First-principles data

DFT (r2SCAN) predicts that the Sc-Pd-Pt compound ScPdPt (Cmcm, no. 63) has an energy above the convex hull of 39 meV atom⁻¹, a cohesion energy of 5.65 eV per atom, a density of states at the Fermi energy of 0.38 per eV per atom, a bare Sommerfeld coefficient of 2.67 mJ/(mol K²), a mass per unit volume of 11.26 g/cc and a formation enthalpy with spin-orbit coupling of -1.019 eV per atom. DFT (r2SCAN) predicts that the Hf-Nb-Ag compound HfNbAg (P4/nmm, no. 129) has an energy above the convex hull of 0.0 meV atom⁻¹, a cohesion energy of 5.30 eV per atom, a density of states at the Fermi energy of 0.78 per eV per atom, a bare Sommerfeld coefficient of 5.52 mJ/(mol K²), a mass per unit volume of 11.14 g/cc and a formation enthalpy with spin-orbit coupling of -0.076 eV per atom. r²SCAN+U predicts that Sr3CuFe2O8 (Pmm2) has an energy above the convex hull of 22 meV atom⁻¹, a density of states at the Fermi energy of 0.10 per eV per atom, a bare Sommerfeld coefficient of 3.4 mJ/(mol K²) and a mass per unit volume of 5.53 g/cc. DFT (r2SCAN) gives Am4O4S3 (Amm2, no. 38) an energy above the convex hull of 25 meV atom⁻¹, a cohesion energy of 5.31 eV per atom, a density of states at the Fermi energy of 0.39 per eV per atom, a bare Sommerfeld coefficient of 10.2 mJ/(mol K²), a mass per unit volume of 9.41 g/cc and a formation enthalpy with spin-orbit coupling of -2.710 eV per atom. DFT (r2SCAN) gives the cesium barium neptunium oxide Cs2BaNpO6 (Fm-3m, no. 225) an energy above the convex hull of 92 meV atom⁻¹, a cohesion energy of 4.91 eV per atom, a density of states at the Fermi energy of 0.85 per eV per atom, a bare Sommerfeld coefficient of 20.0 mJ/(mol K²), a mass per unit volume of 6.17 g/cc and a formation enthalpy with spin-orbit coupling of -2.506 eV per atom. DFT (r2SCAN) gives the lanthanum palladium beryllium nitride LaPdBeN (P4/nmm, no. 129) an energy above the convex hull of 0.0 meV atom⁻¹, a cohesion energy of 5.30 eV per atom, a density of states at the Fermi energy of 0.24 per eV per atom, a bare Sommerfeld coefficient of 2.28 mJ/(mol K²) and a mass per unit volume of 7.31 g/cc. DFT (r2SCAN) gives the barium silicide Ba3Si4 (Immm, no. 71) an energy above the convex hull of 19 meV atom⁻¹, a cohesion energy of 4.03 eV per atom, a density of states at the Fermi energy of 0.54 per eV per atom, a bare Sommerfeld coefficient of 8.96 mJ/(mol K²) and a mass per unit volume of 4.35 g/cc. DFT (r2SCAN) gives the Mg-Ir-Pt-In compound Mg3IrPt2In3 (P-62m, no. 189) an energy above the convex hull of 57 meV atom⁻¹, a cohesion energy of 3.97 eV per atom, a density of states at the Fermi energy of 0.34 per eV per atom, a bare Sommerfeld coefficient of 7.20 mJ/(mol K²), a mass per unit volume of 9.99 g/cc and a formation enthalpy with spin-orbit coupling of -0.521 eV per atom. r²SCAN+rVV10 predicts that La5SiBi2 (Pnma, no. 62) has an energy above the convex hull of 0.0 meV atom⁻¹, a cohesion energy of 4.83 eV per atom, a density of states at the Fermi energy of 0.64 per eV per atom, a bare Sommerfeld coefficient of 12.08 mJ/(mol K²), a mass per unit volume of 7.26 g/cc and a formation enthalpy with spin-orbit coupling of -0.931 eV per atom. DFT (r2SCAN) predicts that Sc4Mn2Zn3C3 (C2/c) has an energy above the convex hull of 70 meV atom⁻¹, a cohesion energy of 4.56 eV per atom, a density of states at the Fermi energy of 0.27 per eV per atom, a bare Sommerfeld coefficient of 7.6 mJ/(mol K²) and a mass per unit volume of 4.93 g/cc. DFT (r2SCAN) predicts that the Pd-Zn-Al compound Pd3Zn2Al (Cmmm, no. 65) has an energy above the convex hull of 8 meV atom⁻¹, a cohesion energy of 3.84 eV per atom, a density of states at the Fermi energy of 0.36 per eV per atom, a bare Sommerfeld coefficient of 5.10 mJ/(mol K²) and a mass per unit volume of 9.42 g/cc. DFT (r2SCAN) predicts that HfNbSb (Pmmn) has an energy above the convex hull of 20 meV atom⁻¹, a cohesion energy of 5.58 eV per atom, a density of states at the Fermi energy of 0.37 per eV per atom, a bare Sommerfeld coefficient of 2.61 mJ/(mol K²), a mass per unit volume of 10.59 g/cc and a formation enthalpy with spin-orbit coupling of -0.469 eV per atom. DFT (r2SCAN) gives the palladium zinc arsenide Pd6Zn5As (Immm, no. 71) an energy above the convex hull of 67 meV atom⁻¹, a cohesion energy of 3.39 eV per atom, a density of states at the Fermi energy of 0.32 per eV per atom, a bare Sommerfeld coefficient of 9.2 mJ/(mol K²) and a mass per unit volume of 10.09 g/cc. DFT (r2SCAN) gives Lu3Ir3Ga8 (Immm) an energy above the convex hull of 73 meV atom⁻¹, a cohesion energy of 4.77 eV per atom, a density of states at the Fermi energy of 0.41 per eV per atom, a bare Sommerfeld coefficient of 13.6 mJ/(mol K²), a mass per unit volume of 11.3 g/cc and a formation enthalpy with spin-orbit coupling of -0.683 eV per atom. DFT (r2SCAN) predicts that the V-W-Mn compound V3WMn2 (P4/mmm, no. 123) has an energy above the convex hull of 30 meV atom⁻¹, a cohesion energy of 4.89 eV per atom, a density of states at the Fermi energy of 0.36 per eV per atom, a bare Sommerfeld coefficient of 5.10 mJ/(mol K²), a mass per unit volume of 9.01 g/cc and a formation enthalpy with spin-orbit coupling of -0.143 eV per atom. DFT (r2SCAN) predicts that the strontium cobalt manganese nitride Sr8CoMn2N8 (C2/m, no. 12) has an energy above the convex hull of 0.0 meV atom⁻¹, a cohesion energy of 4.21 eV per atom, a density of states at the Fermi energy of 0.22 per eV per atom, a bare Sommerfeld coefficient of 9.7 mJ/(mol K²) and a mass per unit volume of 4.58 g/cc. DFT (r2SCAN) predicts that the Mg-Ni-Ir-In compound Mg3Ni2IrIn3 (P-62m, no. 189) has an energy above the convex hull of 104 meV atom⁻¹, a cohesion energy of 3.38 eV per atom, a density of states at the Fermi energy of 0.42 per eV per atom, a bare Sommerfeld coefficient of 8.91 mJ/(mol K²), a mass per unit volume of 7.87 g/cc and a formation enthalpy with spin-orbit coupling of -0.185 eV per atom. DFT (r2SCAN) gives Sc6Zn5 (Immm) an energy above the convex hull of 92 meV atom⁻¹, a cohesion energy of 3.15 eV per atom, a density of states at the Fermi energy of 0.88 per eV per atom, a bare Sommerfeld coefficient of 22.8 mJ/(mol K²) and a mass per unit volume of 4.59 g/cc. DFT (r2SCAN) gives the titanium niobium boride TiNb2B2 (P4/mbm, no. 127) an energy above the convex hull of 0.0 meV atom⁻¹, a cohesion energy of 6.71 eV per atom, a density of states at the Fermi energy of 0.64 per eV per atom, a bare Sommerfeld coefficient of 7.55 mJ/(mol K²) and a mass per unit volume of 6.90 g/cc. DFT (r2SCAN) predicts that PdNi3TiHf2As4 (Pm, no. 6) has an energy above the convex hull of 9 meV atom⁻¹, a cohesion energy of 5.06 eV per atom, a density of states at the Fermi energy of 0.11 per eV per atom, a bare Sommerfeld coefficient of 3.0 mJ/(mol K²), a mass per unit volume of 9.36 g/cc and a formation enthalpy with spin-orbit coupling of -0.792 eV per atom. DFT (r2SCAN) predicts that BaPd3Au2 (P6/mmm) has an energy above the convex hull of 0.0 meV atom⁻¹, a cohesion energy of 4.06 eV per atom, a density of states at the Fermi energy of 0.51 per eV per atom, a bare Sommerfeld coefficient of 7.20 mJ/(mol K²), a mass per unit volume of 11.47 g/cc and a formation enthalpy with spin-orbit coupling of -0.525 eV per atom. DFT (r2SCAN) gives Ti2Rh5Au (Pbam) an energy above the convex hull of 0.0 meV atom⁻¹, a cohesion energy of 5.64 eV per atom, a density of states at the Fermi energy of 0.65 per eV per atom, a bare Sommerfeld coefficient of 12.32 mJ/(mol K²), a mass per unit volume of 11.68 g/cc and a formation enthalpy with spin-orbit coupling of -0.648 eV per atom. DFT (r2SCAN) gives Rh3Pt4 (Immm) an energy above the convex hull of 9 meV atom⁻¹, a cohesion energy of 5.60 eV per atom, a density of states at the Fermi energy of 1.54 per eV per atom, a bare Sommerfeld coefficient of 25.34 mJ/(mol K²), a mass per unit volume of 17.61 g/cc and a formation enthalpy with spin-orbit coupling of -0.025 eV per atom. DFT (r2SCAN) predicts that the Ti-Ni compound TiNi8 (I4/mmm, no. 139) has an energy above the convex hull of 31 meV atom⁻¹, a cohesion energy of 4.83 eV per atom, a density of states at the Fermi energy of 0.81 per eV per atom, a bare Sommerfeld coefficient of 17.10 mJ/(mol K²) and a mass per unit volume of 8.75 g/cc.